Simulation summary

According to r²SCAN, Sc$_{5}$RuIn$_{4}$ [P4/mmm] has an average partial charge on scandium by Bader partitioning of 1.34 e, an average partial charge on ruthenium by Bader partitioning of -1.93 e and an average partial charge on indium by Bader partitioning of -1.20 e.

At the r²SCAN+SOC level, ScZrSi$_{2}$P$_{2}$ [P4mm] shows an average DOS within approximately ±0.2 eV of the Fermi level of 0.457 states/eV per atom.

According to r²SCAN, La$_{2}$AuZn$_{2}$ [C2/m] has an avg. Bader vol. (La) of 25.4 Å^3, an avg. Bader vol. (Au) of 28.1 Å^3 and an avg. Bader vol. (Zn) of 22.6 Å^3.

According to r²SCAN+U, Pb$_{2}$MnUO$_{6}$ [C2/m] has a theoretical lowest direct bandgap of 1.10 eV and a theoretical E$_{g}$ (with SOC) of 0.96 eV.

At the r²SCAN level, Na$_{4}$YSc$_{3}$Se$_{8}$ [R$\bar{3}$m] shows an electron density-of-states effective mass of 1.5 m₀, a CB effective density of states at 300 K of 4.7e+19 per cm³, a ΔE to next CB of 0.00 eV, a hole effective mass of 0.65 m₀, a density of states effective mass of holes of 1.4 m₀ and a hole effective density of states (Nv) at 300 K of 4.3e+19 per cm³.

According to r²SCAN, SnTaO3 [C2] has an Im ε$_{inter}$ at ħω = 3 eV of 2.8 and an Im ε$_{inter}$ at ħω = 5 eV of 3.8.

At the r²SCAN with HSE06 band edges level, a F-for-S substitution (F$_{S}$) in SnS$_{2}$ [Fd$\bar{3}$m] (growth conditions most conducive to defect formation) (remark: further charges may be stable) shows an E$_{form}$ (E$_{F}$ at midgap) of -0.09 eV.

At the r²SCAN level, a (101)-oriented Ni$_{2}$Be$_{6}$Si surface [I4$_{1}$/amd] (ISPIN = 1) shows a surface energy per unit area of 2.07 J m-2.

At the r²SCAN level, Y$_{3}$Au$_{2}$Ga$_{3}$ [Cmcm] shows an Y 4d partial density of states at the Fermi level per eV per Y atom of 0.60, an Au 5d partial density of states at the Fermi level per eV per Au atom of 0.086, a Ga 4s partial density of states at the Fermi level per eV per Ga atom of 0.017 and a Ga 4p partial density of states at the Fermi level per eV per Ga atom of 0.37.

According to rev-vdW-DF2, TiSe3 [Pcca] has a sliding barrier ΔE$_{slide}$ of 0.37 meV/Å^2 and an interlayer sliding barrier (at the harder gap if there are two) of 0.37 meV/Å^2.

According to r²SCAN and r²SCAN+rVV10, Ag2ZnSnTeS3 [Cm] has a maximum polar LO phonon wavenumber of 351 cm-1.

According to r²SCAN, Sc$_{10}$Bi$_{3}$Sb$_{3}$ [P$\bar{6}$2m] has a net spin moment with SOC of 2.96 μB per formula unit.